DFT results

Task: estimate the DFT (r2SCAN) result for Ti2Co2Ag (space group P4/mbm).
Answer: mean Bader charge (Ti) 1.33 e, mean Bader charge (Co) -1.07 e and mean Bader charge (Ag) -0.52 e

Q: What does DFT (r2SCAN) give for Al2O7Si2 (space group C2/c) (at 300 K)?
A: The median free path (heat carriers) is 140 nm, the median speed (heat carriers) is 4.7 km/s and the median lifetime (heat carriers) is 26 ps.

Task: estimate the r2SCAN+D3(BJ) result for C20H10N4O2 (space group P-1) (at 1 GPa).
Answer: hole mass (harmonic mean over directions) 2.781 m_e

Q: What does DFT (r2SCAN) give for Ni4Rh (space group I4/mmm)?
A: The shear modulus is 110 GPa and the Young's modulus is 285 GPa.